Formula  Symmetry  Method  Remark  Result
intermetallic InGa2  R-3m  MACE-MPA-0 (machine-learned potential)  doubtful: it relaxed to a cell whose proportions differ from the given one's by over 8%  unit cell volume (hexagonal axes) 213.6 Å³; number of formula units Z 3; volume per atom 23.74 Å³
ordered Mg0.5Zn0.5Y  Fm-3m  WC  -  unit cell volume 378.4 Å³; number of atoms in the cell 16
manganese technetium fluoride MnTcF6  P2/c  r2SCAN+U  -  unit cell volume 438.4 Å³; number of atoms in the cell 32
InBF4  I41/a  PBE  -  unit cell volume 395.5 Å³; number of atoms in the cell 24
rubidium gold niobium sulfide Rb2AuNbS4  Fddd  r2SCAN+rVV10  -  unit cell volume (Z = 8) 1820 Å³
intermetallic CoIrCu4In6  C2/m  PET-OMat-S (machine-learned potential)  -  unit cell volume 403.8 Å³; number of formula units Z 2; volume per atom 16.82 Å³
intermetallic Ag6ZnAl  P4/mmm  PBE  -  unit cell volume 136.8 Å³; number of formula units Z 1
LaFe2AsN  Cmcm  r2SCAN  doubtful: a missing or small moment may come from starting with too little spin, or none  unit cell volume (Z = 4) 286.1 Å³; volume per atom 14.30 Å³
ordered Cd0.25Zn0.75Se  Pm  SevenNet-0 (machine-learned potential)  -  unit cell volume (8 atoms) 201.2 Å³; volume per atom 25.15 Å³
silver copper antimonide AgCuSb  F-43m  HSE06  -  unit cell volume 237.0 Å³; number of atoms in the cell 12
barium zinc tin selenide BaZnSn2Se6  C2/c  r2SCAN+rVV10  -  unit cell volume (40 atoms) 1182 Å³
titanium oxide Ti2O  P42/mnm  r2SCAN+SOC  -  unit cell volume (6 atoms) 73.35 Å³; volume per atom 12.22 Å³
intermetallic FeIn4  Im-3m  HSE06  doubtful  unit cell volume (Z = 2) 246.0 Å³; volume per atom 24.60 Å³
Cd3HgZn2Te5Se  Cm  PBEsol  -  unit cell volume 743.6 Å³; number of atoms in the cell 24
ytterbium copper germanide Yb2CuGe6  Amm2  r2SCAN  -  unit cell volume (18 atoms) 349.4 Å³; volume per atom 19.41 Å³
C  Fd-3m  LDA  -  unit cell volume 44.30 Å³; number of atoms in the cell 8
Pd5Au4In  P4/mmm  r2SCAN  -  unit cell volume (Z = 1) 164.6 Å³; volume per atom 16.46 Å³
lithium magnesium thorium telluride Li2MgThTe4  P2/m  HSE06  -  unit cell volume 227.3 Å³; number of atoms in the cell 8; volume per atom 28.42 Å³
cesium cerium plutonium telluride Cs3CePu2Te6  C2/m  r2SCAN+rVV10  -  unit cell volume 990.5 Å³; number of formula units Z 2; volume per atom 41.27 Å³
chromium rhenium boride CrRe11B4  Amm2  PBE  -  unit cell volume 394.9 Å³; number of formula units Z 2
hafnium silicide HfSi2  Immm  PBEsol  -  unit cell volume 94.06 Å³; number of formula units Z 2
Y2AlTe2Cl5  C2/m  r2SCAN  -  unit cell volume 1331 Å³; number of formula units Z 4
Sn3PbS4  Pm-3m  r2SCAN  -  unit cell volume 200.5 Å³; number of atoms in the cell 8
ZnTe  F-43m  HSE06  -  unit cell volume 232.0 Å³; number of formula units Z 4
yttrium gold silicide YAu2Si2  I4/mmm  PET-OMat-S (machine-learned potential)  -  unit cell volume 186.6 Å³; number of formula units Z 2
lanthanum platinum iodide La6PtI10  P-1  r2SCAN+rVV10  -  unit cell volume 679.0 Å³; number of formula units Z 1
cerium platinum bromide CePtBr6  C2/m  r2SCAN+rVV10  -  unit cell volume 515.0 Å³; number of atoms in the cell 16
scandium tantalum sulfide ScTaS4  P2/m  vdW-DF  -  unit cell volume (Z = 1) 138.2 Å³
intermetallic IrMn  P4/mmm  PET-OMat-S (machine-learned potential)  -  unit cell volume 26.55 Å³; number of formula units Z 1; volume per atom 13.27 Å³
Ti4NbMo3N4  I4mm  r2SCAN  -  unit cell volume 290.0 Å³; number of atoms in the cell 24
intermetallic Ta2PtSn3  Cmcm  r2SCAN  -  unit cell volume (24 atoms) 510.5 Å³
CaTi2SnO6  Amm2  r2SCAN  -  unit cell volume 256.6 Å³; number of atoms in the cell 20